* LaNiO<sub>4</sub> in P-1: GGA-PBEsol (remark: other calculations of this phase find no net moment) total magnetic moment 0.99 μB/formula unit
* Ba<sub>2</sub>MgPdH<sub>6</sub> in Fm-3m: HSE magnetic moment 0.00 μB/formula unit
* Mg3AlHfTi3N8 in R-3m: r²SCAN total magnetic moment 0.00 μB/formula unit
* CoCuSn<sub>2</sub> in I-4m2: HSE (remark: doubtful: the run may have ended in a false, metastable or unconverged electronic or spin state; another spin order may be lower) total magnetic moment 1.91 μB per formula unit
* La<sub>9</sub>InN<sub>6</sub> in Cmmm: GGA-PBE magnetic moment 0.00 μB/formula unit
* Sc<sub>7</sub>Pd<sub>2</sub>Te<sub>2</sub> in Imm2: r²SCAN (remark: the magnetic order is undecided) magnetic moment 0.76 μB per formula unit
* Co2Cu in I4/mmm: GGA-PBE (remark: another spin order may be lower) net moment per formula unit 3.20 μB
* Pb<sub>2</sub>Au<sub>4</sub>O<sub>8</sub>(O<sub>2</sub>) in C2/m: r2SCAN+rVV10 total magnetization per formula unit 0.00 Bohr magnetons